First-principles data

When MgBeAlNbN4 (Pc) is calculated with DFT-r2SCAN, the formation energy per atom is -1.2 eV per atom.

We ran DFT-r2SCAN on triclinic intermetallic Mg2In6Sn (P-1) and found that its d_NN(Mg–Sn) is 3.03 Å and its In–In nearest-neighbor distance is 3.05 Å.

When AlB3C3 (P6322) is calculated with r2SCAN, harmonic, the lowest zone-center optical phonon frequency from r2SCAN (imaginary modes shown as negative) is 110 cm⁻¹, the maximum Γ-point phonon frequency ω_max (r²SCAN, no non-analytic term correction) is 1223 cm⁻¹, the min. cell-doubling phonon freq. (r2SCAN, imaginary as negative) is 81 cm⁻¹, the r²SCAN minimum phonon frequency (negative if imaginary, otherwise set to 0) is 0 cm⁻¹, the maximum phonon energy ħω_max (r²SCAN) is 1326 cm⁻¹ and the phonon DOS centroid (r2SCAN) is 695 cm⁻¹.

When tetragonal intermetallic Ag15InSn4 (P4/mmm) is calculated with DFT-r2SCAN, the ⟨ε_2^inter⟩ (800–2500 nm) is 29.